DFT results

[DFT-PBE] TaNb3C4 (R-3m, #166): unit cell volume (hexagonal axes, 24 atoms) = 270.1 Å³
[SevenNet-0 (machine-learned potential)] Ta2O5 (Pmmn): unit cell volume (14 atoms) = 198.2 Å³
[PET-OMat-S (machine-learned potential)] PdCoGe (P4/nmm, #129): unit cell volume = 83.14 Å³, number of atoms in the cell = 6, volume per atom = 13.86 Å³
[r²SCAN+rVV10] TiSi3O8 (Pmmm, #47): unit cell volume (12 atoms) = 101.2 Å³, volume per atom = 8.435 Å³
[PET-OMAD-S (machine-learned potential)] Ga2InSb3 (P3m1, #156): unit cell volume = 183.1 Å³, number of atoms in the cell = 6
[SevenNet-l3i5 (machine-learned potential)] LiNiTe2 (R-3m): unit cell volume (hexagonal axes) = 264.1 Å³, number of formula units Z = 3, volume per atom = 22.01 Å³
[DFT (r2SCAN)] CaLi2GeSe2S2 (Fmm2, #42): unit cell volume = 682.9 Å³, number of formula units Z = 4
[SevenNet-0 (machine-learned potential)] Sc2O3 (R-3c, #167): unit cell volume (hexagonal axes, 30 atoms) = 358.4 Å³
[Stillinger-Weber (force field)] Hg5S2Te3 (I-4m2, #119): unit cell volume = 599.6 Å³, number of atoms in the cell = 20
[DFT-PBEsol] ZnPd2Ti (P4/mmm, #123): unit cell volume (Z = 1) = 58.20 Å³, volume per atom = 14.55 Å³
[hybrid DFT (HSE06)] Sr2AuAg (P4/mmm): unit cell volume = 119.6 Å³, number of formula units Z = 1, volume per atom = 29.91 Å³
[DFT (r2SCAN)] Al3Zn2La3 (Cmcm, #63): unit cell volume = 788.2 Å³, number of formula units Z = 4